DFT results

WO$_{3}$ in P6$_{3}$/mcm, holes in the valence band by HSE06+SOC -> maximum power factor per unit relaxation time (PF/τ) at 300 K 25 ×10¹⁰ W/(m K² s), maximum power factor per unit relaxation time (PF/τ) at 600 K 49 ×10¹⁰ W/(m K² s), maximum power factor per unit relaxation time (PF/τ) at 900 K 63 ×10¹⁰ W/(m K² s)
K(110) deposited on ZrO$_{2}$($\bar{1}$11) (baddeleyite type) by r²SCAN+rVV10 (remark: this method failed a lab check: a work of adhesion's change between two substrates) -> interfacial work of separation 0.49 J m⁻², adhesion work (no more than twice the surface energy of the metal) 0.26 J m⁻², Young's contact angle 0 deg